Task: estimate the GGA-PBEsol result for CoMn2Ni2 in I4mm (remark: doubtful).
Answer: cell volume V 103.4 Å³ and number of atoms in the cell 10

Task: estimate the r²SCAN+D3(BJ) result for Ag2BaSnTe4 in I222.
Answer: cell volume V 538.6 Å³ and number of atoms in the cell 16

Task: estimate the rVV10 result for O2Ti in P-3m1.
Answer: cell volume V (Z = 1) 35.52 Å³

Task: estimate the r²SCAN result for Al6FeMn3 in Amm2 (remark: doubtful: it relaxed to a cell whose proportions differ from the given one's by over 8%).
Answer: cell volume V (20 atoms) 274.7 Å³